Computed values

wurtzite CdS (-1% uniaxial strain along [1-100]) was studied in HSE06, where its calculated Eg (direct) equals 1.957 eV. Measurements on unstrained CdS (P63mc) find a band gap of 2.4 eV (bulk).
rhombohedral BaNi2O8P2 (space group R-3) (at 300 K) was studied in r²SCAN+U, where its median phonon mean free path for heat conduction equals 19 nm, its v_median of heat-carrying phonons equals 2.8 km s⁻¹ and its median lifetime of the phonons responsible for heat conduction equals 7.3 ps.